DFT results

Within r2SCAN, Mo4W2Nb [C2/m, monoclinic] (at 4 GPa) is found to have a longest Mo–X distance (X = first-shell neighbor) of 2.783 angstrom and a ΔV/V0 of -1.422 %.